HSE06 predicts that amorphous Ge9Sb9Te50.8Se31.2 (remark: a learned potential made the glass) has a calculated energy gap excluding band tails of 1.437 eV.
HSE06 gives glassy Ge0.13As0.33Te0.54 (remark: a learned potential made the glass) a calculated energy gap excluding band tails of 1.365 eV.